Calculated properties

HSE06+D3 gives SbClF₂ (Cm) a cell volume V of 176.1 Å³ and a number of atoms in the cell of 8.
r²SCAN predicts that Sr₃ZnSi₂O₈ (C2/c) has a unit-cell volume (Z = 4) of 719.0 Å³.
GFN1-xTB (tight binding) gives W3MoS2Se6 (Pm) a volume of the unit cell of 221.8 Å³, a number of formula units Z of 1 and a volume per atom of 18.49 Å³.
PET-MAD-S 1.6 (machine-learned potential) predicts that In4Al2AsP5 (P3m1) has a volume of the unit cell of 292.0 Å³ and a number of atoms in the cell of 12.
rVV10 predicts that C₆H₁₀O₃ (P3₂) (remark: doubtful: two programs disagree under rVV10) has a unit-cell volume (57 atoms) of 474.6 Å³.
r2SCAN+rVV10 gives Sr₂YN₂ (R3̄m) a volume of the unit cell (hexagonal axes) of 333.4 Å³ and a number of atoms in the cell of 15.
GGA-PBEsol predicts that SrSbP (P4/nmm) has a unit cell volume of 169.0 Å³, a number of atoms in the cell of 6 and a volume per atom of 28.17 Å³.
DFT-LDA predicts that Rb₂PdSeS (C2/m) has a conventional cell volume (Z = 4) of 520.0 Å³.
GGA-PBEsol predicts that HfZr₃Mo₂Si₄ (Amm2) has a volume of the unit cell of 332.6 Å³ and a number of formula units Z of 2.
GGA-PBEsol predicts that In₄NAs₂Bi (P3m1) has a volume of the unit cell (8 atoms) of 213.6 Å³.
GGA-PBEsol predicts that Cd₂ZnO₃ (Cc) has a cell volume V of 347.4 Å³ and a number of atoms in the cell of 24.
DFT-LDA predicts that GeBiSbTe₄ (R3m) has a unit cell volume (hexagonal axes, Z = 3) of 637.7 Å³.
SevenNet-l3i5 (machine-learned potential) predicts that PrCoC2 (Cc) has a cell volume V (16 atoms) of 213.0 Å³.
r²SCAN gives LiAsP₂O₇ (P2₁) a volume of the conventional unit cell of 294.4 Å³ and a number of formula units Z of 2.
HSE gives NbSiP (P4/nmm) a volume of the unit cell (6 atoms) of 89.59 Å³.
r²SCAN predicts that ordered W₀.₇₅Mo₀.₂₅Ge₀.₅Si₁.₅ (C2/m) has a cell volume of 331.7 Å³ and a number of atoms in the cell of 24.